Calculated properties

crystal & space group & system & method & remark & result \\
\hline
wurtzite BeO & P63mc & interstitial Be & DFT-HSE06 & further charges may be stable & transition level ε(+/2+) measured from the VBM 6.37 eV; transition level ε(+/2+) measured down from the CBM 3.20 eV; transition level ε(0/+) measured from the VBM 6.43 eV; transition level ε(0/+) measured down from the CBM 3.14 eV \\
LiTlHPO$_3$ & C2 & substitutional C impurity at the O site (C$_{O}$), direct coordinates 0.14 0.19 0.27, Wyckoff symbol 4c & DFT-HSE06 & - & transition level ε(0/+) measured from the VBM 1.99 eV; transition level ε(0/+) measured down from the CBM 3.15 eV; transition level ε(-/0) measured from the VBM 2.41 eV; transition level ε(-/0) measured down from the CBM 2.73 eV; transition level ε(2-/-) measured from the VBM 3.37 eV; transition level ε(2-/-) measured down from the CBM 1.77 eV \\